Computed values

r2SCAN gives Na₃NpV₂S₆ (space group C2/m, monoclinic) a formation energy of -1.5 eV per atom.
r²SCAN+U predicts that cupric ferrite (space group P4₁22, tetragonal) has a nearest neighbours (Fe–O) of 1.86 Å and a nearest neighbours (Cu–O) of 1.98 Å.
r2SCAN predicts that NbRuB (space group Pmma) has a magnetic moment of 0.0 μB per atom.
r2SCAN predicts that Ga₃In₄As₄Sb₃ (space group R3m, rhombohedral) has a formation energy of -0.3 eV per atom.
r2SCAN predicts that ScZr₄TiSi₄ (space group P4/m, tetragonal) has a field gradient Vzz (Sc) of 1.50 ×10²¹ V/m², a field gradient's asymmetry (Sc) of 0.03, a quadrupole coupling size (Sc) of 7.99 MHz, a highest NQR line (Sc) of 1.71 MHz, a field gradient Vzz (Zr) of 2.48 ×10²¹ V/m² and a field gradient's asymmetry (Zr) of 0.21.
r²SCAN+rVV10 predicts that Sr₂SiTe₂Se₂ (space group P2₁/m, monoclinic) has a mean phonon frequency (Sr) of 94 cm-1, a mean phonon frequency (Si) of 349 cm-1, a mean phonon frequency (Te) of 84 cm-1 and a mean phonon frequency (Se) of 138 cm-1.
r²SCAN+rVV10 gives Sr₆N₃I₂Cl (space group P3̄m1, trigonal) an electron density of states mass of 1.3 m_e, an effective density of conduction states at 300 K of 3.6e+19 per cm³, a distance to the next conduction band of 0.07 eV, a hole mass of 13 m_e, a hole density of states mass of 24 m_e and an effective density of valence states at 300 K of 3e+21 per cm³.
r2SCAN predicts that Ag₂ZnZrTe₄ (space group I4̄, tetragonal) (remark: without LO-TO splitting) has a highest zone-center phonon of 219 cm⁻¹.